Simulation summary

Formula & Symmetry & System & Theory & Mean width of the phonons, as a share of their frequency, at 300 K by the Boltzmann equation in r2SCAN [%] & Share of the lattice thermal conductivity that is tunnelling between modes at 300 K by the Boltzmann equation in r2SCAN [%] \\
\hline
Ru2TaIn & Fm-3m & temperature: 300 & Boltzmann equation in r²SCAN+rVV10 & 0.39 & 0.55 \\